First-principles data

HfWI7 (Cm) | r2SCAN+rVV10 | unit cell volume: 1344 Å³ | number of atoms in the cell: 36
wurtzite-stannite MgCu2SiSe4 | HSE | conventional cell volume: 356.8 Å³ | number of formula units Z: 2
Ga3SbSTe5 (R3m, no. 160) | r2SCAN+D3(BJ) | cell volume (hexagonal axes): 798.9 Å³ | number of formula units Z: 3
GaIn2BN4 (I-42m, no. 121) | HSE | unit cell volume (Z = 2): 183.6 Å³
ZrCo4Zn8 (I4/mmm) | r²SCAN | conventional cell volume: 351.5 Å³ | number of atoms in the cell: 26
Ta2HgO6 (Imm2, no. 44) | r²SCAN | cell volume V (18 atoms): 235.2 Å³
ScGa2AlN4 (Amm2) | GGA-PBEsol | cell volume: 189.8 Å³ | number of atoms in the cell: 16 | volume per atom: 11.86 Å³
YSbS3 (P21/m, no. 11) | PET-OMAD-S (machine-learned potential) | unit-cell volume (Z = 2): 222.8 Å³ | volume per atom: 22.28 Å³
AlSc2FeO6 (P31m, no. 157) | r2SCAN+U | unit cell volume (30 atoms): 320.7 Å³ | volume per atom: 10.69 Å³
AgPS3 (C2/m, no. 12) | r2SCAN+D4 | volume of the conventional unit cell (20 atoms): 423.4 Å³ | volume per atom: 21.17 Å³
SrH2 (Fm-3m) | GGA-PBE | cell volume: 202.8 Å³ | number of atoms in the cell: 12 | volume per atom: 16.90 Å³
In2Au3Pd3 (Pmmm, no. 47) | GGA-PBEsol | unit cell volume: 133.0 Å³ | number of atoms in the cell: 8 | volume per atom: 16.62 Å³
Co2FeGe2 (Pmma, no. 51) | r²SCAN | cell volume V (Z = 2): 126.6 Å³
ScMgO2Cl (P2/m, no. 10) | r2SCAN+U | conventional cell volume (10 atoms): 137.3 Å³
β-Mg3As2 (P-3m1) | r²SCAN | unit cell volume: 105.9 Å³ | number of formula units Z: 1 | volume per atom: 21.18 Å³
MgGaAlSe2Te2 (C2) | r2SCAN+rVV10 | conventional cell volume: 399.6 Å³ | number of atoms in the cell: 14 | volume per atom: 28.54 Å³
PuMgCa2O6 (P21/c, no. 14) | r2SCAN+U | unit cell volume: 252.2 Å³ | number of atoms in the cell: 20
Sn3Zr3N8 (R3, no. 146) | PET-OMAD-S (machine-learned potential) | cell volume V (hexagonal axes, Z = 3): 644.3 Å³
Ca4Sr11 (P42/mnm, no. 136) | r²SCAN | volume of the conventional unit cell: 1612 Å³ | number of atoms in the cell: 30
SrGa2As2 (P2/m) | r²SCAN | cell volume (20 atoms): 487.4 Å³
CoAlNbTi3 (Amm2, no. 38) | r²SCAN | volume of the unit cell: 377.5 Å³ | number of atoms in the cell: 24 | volume per atom: 15.73 Å³
bismuth(III) telluride (Bi2Te3) (P-3m1, no. 164) | HSE06+D3 | volume of the unit cell (Z = 1): 178.1 Å³
Ni4ZrTi2Sb4 (I-42m, no. 121) | HSE | volume of the unit cell (Z = 2): 411.1 Å³
Rh2TiGa (C2/m) | GGA-PBEsol | unit cell volume: 222.1 Å³ | number of atoms in the cell: 16 | volume per atom: 13.88 Å³